First-principles data

crystal & symmetry & system & theory & remark & result \\
\hline
orthorhombic Ba$_2$ZnSbS$_5$ & #36 & - & r2SCAN+rVV10 & - & electrons per atom (filled shells, Sb 5p) 2.4; electrons per atom (filled shells, S 3p) 5.1; band centre from the Fermi level (filled shells, S 3p) -2.34 eV \\
orthorhombic MnFe$_3$PtPd(110) slab & #25 & film 4.3 angstroms in thickness & hybrid DFT (HSE06) & - & calculated band gap 0.00 eV \\
tetragonal Ti$_2$TaFe$_4$Ru$_2$Ge$_3$ & #139 & - & DFT (r2SCAN) & - & density 9.86 g/cm³; energy above competing phases 95 meV/atom; cohesive energy 5.38 eV/atom; states at Fermi level 0.15 per eV per atom \\
monoclinic YSbSe$_3$ & #11 & Vac$_{Se}$ center, Wyckoff position 2e at (0.42, 0.25, 0.34) & r2SCAN+rVV10 with HSE06 band edges & further charges may be stable & emission width at 300 K (electron capture at charge +1) 0.35 eV \\
monoclinic Ba$_2$YCoO$_5$ & #14 & - & r2SCAN+U & - & largest spin moment within a sphere 2.78 μB; best other order less best altermagnet -3.8 meV per magnetic atom \\
orthorhombic La$_5$In$_2$Ge & #55 & - & DFT (r2SCAN) & - & shear modulus 21.3 GPa; Young's modulus 54.8 GPa; Poisson ratio 0.29; density 6.50 g/cm³; hydrostatic bulk modulus 40.6 GPa; universal anisotropy index 0.76 \\
orthorhombic TaNiAs & #62 & - & DFT (r2SCAN) & - & shear modulus 74.8 GPa; Young's modulus 200 GPa; Poisson ratio 0.34; density 12.4 g/cm³; hydrostatic bulk modulus 206 GPa; universal anisotropy index 0.17 \\
monoclinic C$_{12}$H$_{12}$Cl$_2$CuN$_8$O$_8$ & #12 & - & r2SCAN+rVV10 & - & formation energy -0.11 eV per atom \\
Fr2SeBr4Cl2 & I4/mmm & - & r2SCAN+rVV10 shifted to the HSE06 gap & - & refractive index at long wavelengths 2.20; electronic permittivity 4.85; refractive index at 589 nm 2.41; birefringence at long wavelengths 0.188; birefringence at 589 nm 0.314; Abbe number 6.3 \\
FeNi6As & P4/mmm & - & DFT (r2SCAN) & - & volume 11.1 Å³ per atom \\
tetragonal MgSc$_2$Co(110) slab & #123 & film 6.6 angstroms in thickness & HISS & - & calculated band gap 0.00 eV \\
monoclinic Be$_2$F$_3$I & #8 & - & PET-MAD-S 1.6+D3(BJ) (machine-learned potential) & - & lowest optical phonon at the zone centre (negative if imaginary) 64.13 cm⁻¹ \\